First-principles data

We ran PBEsol+DMFT on tetragonal Al2NiIr2MnHf2 (P-4m2) and found that its electronic specific-heat coefficient γ is 16.688 mJ/(mol K²). We ran DFT-r2SCAN on orthorhombic CuPd4Ti5 (Pmmm) and found that its energy above the convex hull is 49 meV atom⁻¹, its cohesive energy E_c is 4.82 eV atom⁻¹, its electronic density of states at the Fermi level N(E_F) is 0.78 per eV per atom, its band value of the electronic specific heat coefficient is 18.5 mJ/(mol K²) and its mass per unit volume is 7.98 g/cm3. We ran PBEsol+DMFT on hexagonal InNi5 (P-62m) and found that its electronic specific-heat coefficient γ is 60.06 mJ/(mol K²). When Cr(BF4)2 (C2/c) is calculated with r2SCAN+U, the heat capacity at constant volume (50 K) is 47 J/(mol K), the heat capacity at constant volume (100 K) is 94 J/(mol K), the heat capacity at constant volume (200 K) is 151 J/(mol K), the heat capacity at constant volume (298 K) is 188 J/(mol K), the heat capacity at constant volume (600 K) is 241 J/(mol K) and the heat capacity at constant volume (1000 K) is 261 J/(mol K). We ran DFT-r2SCAN on BaAg2Au (R-3m) and found that its energy above the convex hull is 108 meV atom⁻¹, its cohesive energy E_c is 3.13 eV atom⁻¹, its electronic density of states at the Fermi level N(E_F) is 0.40 per eV per atom, its band value of the electronic specific heat coefficient is 3.76 mJ/(mol K²), its mass per unit volume is 8.49 g/cm3 and its ΔH_f (incl. SOC) is -0.327 eV atom⁻¹. We ran DFT-r2SCAN on orthorhombic In2ScLa3 (Cmmm) and found that its energy above the convex hull is 71 meV atom⁻¹, its cohesive energy E_c is 3.86 eV atom⁻¹, its electronic density of states at the Fermi level N(E_F) is 0.89 per eV per atom, its band value of the electronic specific heat coefficient is 12.66 mJ/(mol K²) and its mass per unit volume is 6.22 g/cm3. We ran PBEsol+DMFT on tetragonal GaNi5Se2 (I4/mmm) (biaxial ε_∥ = -2%, (001) plane) and found that its electronic specific-heat coefficient γ is 11.544 mJ/(mol K²). We ran r2SCAN+rVV10 on monoclinic PbTlK2Br6 (P21/c) and found that its energy above the convex hull is 46 meV atom⁻¹, its cohesive energy E_c is 2.91 eV atom⁻¹, its electronic density of states at the Fermi level N(E_F) is 0.43 per eV per atom, its band value of the electronic specific heat coefficient is 10.2 mJ/(mol K²), its mass per unit volume is 4.68 g/cm3 and its ΔH_f (incl. SOC) is -1.251 eV atom⁻¹. We ran PBEsol+DMFT on cubic IrCr2 (Fd-3m) (biaxial ε_∥ = -0.5%, (001) plane) and found that its electronic specific-heat coefficient γ is 6.783 mJ/(mol K²). We ran PBEsol+DMFT on tetragonal CoFeSrP2 (I-4m2) and found that its electronic specific-heat coefficient γ is 6.435 mJ/(mol K²). When tetragonal MnSrAsF (P4/nmm) is calculated with DFT-r2SCAN, the heat capacity at constant volume (50 K) is 25.6 J/(mol K), the heat capacity at constant volume (100 K) is 60.4 J/(mol K), the heat capacity at constant volume (200 K) is 86.0 J/(mol K), the heat capacity at constant volume (298 K) is 93.2 J/(mol K), the heat capacity at constant volume (600 K) is 98.0 J/(mol K) and the heat capacity at constant volume (1000 K) is 99.2 J/(mol K). We ran PET-MAD, harmonic, on a structure that the potential relaxed and DFT didn't on tetragonal Sr2Ge2Si (P42/mcm) and found that its ω_upper/ω_lower of the lowest phonon gap (MLIP, 1 if none) is 1.2, its zero-point energy from a machine-learned potential is 27.1 meV atom⁻¹ and its vibrational entropy at 298 K from a machine-learning potential is 189.0 J/(mol K).